Calculated properties

GGA-PBEsol gives trigonal praseodymium oxysulfide (space group P3̄m1, no. 164) ((112̄0)-plane biaxial strain: +0.5%) a strain normal to the (11-20) plane of -0.323 %.
GGA-PBEsol predicts that hexagonal LaGa₂ (space group P6/mmm, no. 191) ((112̄0)-plane biaxial strain: -1.2%) has a strain normal to the (11-20) plane of 0.604 %.